Formula	Symmetry	Theory	Remark	Hole effective mass (harmonic mean over directions) [mₑ]
BeNa2F4	I-42m	PBEsol+D3(BJ)	-	4.146
CsRbCu2SSe	Amm2	HSE06	doubtful	0.683